Zn3CaO4 (Amm2, #38) by r2SCAN meta-GGA -> density 4.99 g/cm³
K3TeF7 (Cm, #8) by r2SCAN+rVV10 -> shear modulus 9 GPa, Young's modulus 24 GPa
Fe8V (I4/mmm, #139) by r2SCAN meta-GGA -> log moment slope with log volume 0.90, hydrostatic bulk modulus 160 GPa
PaInLiBr6 (P-31c, #163) by r2SCAN+rVV10 shifted to the HSE06 gap -> refractive index at 589 nm (across c) 1.91, refractive index at 589 nm (along c) 1.92
Zn2AuLaGe (Imm2, #44) by r2SCAN meta-GGA -> field gradient Vzz (La) 4.34 ×10²¹ V/m², field gradient's asymmetry (La) 0.11, quadrupole coupling size (La) 21.6 MHz, highest NQR line (La) 4.63 MHz, field gradient Vzz (Ge) 4.28 ×10²¹ V/m², field gradient's asymmetry (Ge) 0.45
AlGaNb2 (P2_1/m, #11) by r2SCAN meta-GGA -> permittivity at 633 nm (ε1) 2.9, permittivity at 633 nm (ε2) 20
InSbSe (Cm, #8), F at the Se position (FSe), 2a site (0.89, 0, 0.22), most favorable growth conditions for the defect by r2SCAN+rVV10 with HSE06 band edges (remark: further charges may be stable) -> formation energy with Fermi level in mid gap 1.21 eV
Ni2ScLaGe2 (P-3m1, #164) by r2SCAN meta-GGA -> shear modulus 63.6 GPa, Young's modulus 160 GPa, Poisson ratio 0.26, density 6.82 g/cm³, hydrostatic bulk modulus 109 GPa, universal anisotropy index 0.35
Ir5Ti2Ge (Pbam, #55) by r2SCAN meta-GGA -> states at the Fermi level per eV per atom of its element (Ti 3d) 0.21, states at the Fermi level per eV per atom of its element (Ir 5d) 0.44, states at the Fermi level per eV per atom of its element (Ge 4s) 0.011, states at the Fermi level per eV per atom of its element (Ge 4p) 0.092
Ca2H3Br (P-3m1), (0001) surface by r2SCAN meta-GGA (remark: may be polar) -> surface energy 1.24 J/m²
Sr2P4O12·6H2O (P-1, #2) by r2SCAN meta-GGA -> nearest neighbours (H–O) 0.97 Å, nearest neighbours (P–O) 1.48 Å, nearest neighbours (Sr–O) 2.51 Å
GeSi7 (P-43m, #215), +1.2% axial strain in the [111] direction by GFN1-xTB (tight binding) -> energy relative to the unstrained cell 1.336 meV/atom, uniaxial stress, positive in tension 1.597 GPa
CoMgSc4 (F-43m, #216) by r2SCAN meta-GGA -> density 3.42 g/cm³
MoCo (P4/mmm), +1% biaxial strain in the (001) plane by BEEF-vdW -> lowest optical phonon at the zone centre (negative if imaginary) 171.1 cm⁻¹
Mn2TiC (P4/nmm, #129) by r2SCAN meta-GGA -> plasma frequency 3.96 eV, rms Fermi velocity 4.27 ×10⁵ m/s, resistivity times mean free path 14.0 ×10⁻¹⁶ Ω m², lowest plasma frequency 0.92 eV, highest plasma frequency 4.81 eV, resistivity times mean free path along best axis 9.54 ×10⁻¹⁶ Ω m²
Li12Na3CsGe4O16 (I4/m, #87), negative charge carriers (e⁻) by HSE06 + SOC -> highest power factor over relaxation time (300 K) 2.9 ×10¹⁰ W/(m K² s), highest power factor over relaxation time (600 K) 8.0 ×10¹⁰ W/(m K² s), highest power factor over relaxation time (900 K) 14 ×10¹⁰ W/(m K² s)
Co3Li4OF11 (P1, #1) by r2SCAN+U -> field gradient Vzz (O) -5.09 ×10²¹ V/m², field gradient's asymmetry (O) 0.24, quadrupole coupling size (O) 3.15 MHz, highest NQR line (O) 0.934 MHz
Zn2RuSc2 (I4/mmm, #139) by r2SCAN meta-GGA -> quadrupole coupling size (Ru) 104 MHz, highest NQR line (Ru) 31.1 MHz, field gradient Vzz (Zn) -1.98 ×10²¹ V/m², field gradient's asymmetry (Zn) 0.00, quadrupole coupling size (Zn) 5.84 MHz, highest NQR line (Zn) 1.75 MHz
cubic InP (110)/ferroelectric orthorhombic ZrO2 (110) by r2SCAN+rVV10 with HSE06 band edges -> valence offset (film less substrate) 2.54 eV, conduction offset (film less substrate) -1.58 eV
CeHBrCl (P63mc) by r2SCAN+rVV10 -> nearest neighbours (Ce–H) 2.31 Å, nearest neighbours (Ce–Cl) 2.90 Å, nearest neighbours (H–Br) 3.02 Å
Ti3Zn2O8 (R-3m, #166) by r2SCAN + SOC -> valence spin splitting 0.00 meV, valence spin splitting coefficient α 0.00 eV Å, conduction spin splitting 0.00 meV, conduction spin splitting coefficient α 0.00 eV Å
Ga2PdIrLa (P4/nmm, #129) by r2SCAN meta-GGA -> colour CIELAB (L*) 76, colour CIELAB (a*) 3, colour CIELAB (b*) 1, colour CIELAB (C*) 3
Ba6PtAu2Zn (R3) by r2SCAN meta-GGA -> nearest neighbours (Ba–Pt) 3.15 Å, nearest neighbours (Ba–Au) 3.30 Å, nearest neighbours (Ba–Zn) 3.44 Å
MoTa2AsP2 (Amm2, #38) by r2SCAN+SOC -> energy of formation -0.76 eV per atom